DFT results

amorphous B60C40 (1.830 g/cc)
functional: r²SCAN+rVV10
remark: a learned potential made the glass; this method failed its lab check; its conductivities tend to be low
AF thermal conductivity at 600 K: 1.80 W/mK

PdInTaO6 (P4_2nm, No. 102), at 600 K
functional: DFT (r2SCAN)
lattice thermal conductivity along the a axis: 7.2 W/mK
κph ∥ b: 7.2 W/mK
lattice thermal conductivity κl in the c direction: 7.6 W/mK

amorphous Zn0.4In0.34Sn0.26O1.43
functional: r²SCAN with HSE06's shift
remark: a learned potential made the glass
refractive index at 633 nm: 2.101

Ga2SiTe (I-42d)
functional: AFQMC on cohesion (with the RPA's size correction)
E_coh (AFQMC): 3.443 eV atom⁻¹
ratio of the correlation contribution to the total cohesive energy: 45 %

LiMgAlSe3 (Cc, No. 9), (010) facet
functional: DFT (r2SCAN)
surface ionization potential (IP): 6.29 eV

SrPd2Al (Pmmn), (010) surface, 13.8 Å film
functional: DFT (r2SCAN)
average distance from each atom to its closest neighbor: 2.705 Å
vertical distance between the film's topmost and bottommost nuclei: 12.87 Å
shortest interatomic distance: 2.514 Å

Sr11Bi10 (I4/mmm, No. 139)
functional: r²SCAN+rVV10
mean Bader charge on strontium atoms: 1.36 e
mean Bader charge on bismuth atoms: -1.50 e

ZrMn3P2 (C2/m, No. 12)
functional: DFT (r2SCAN)
magnetization M: 0.52 μ_B/atom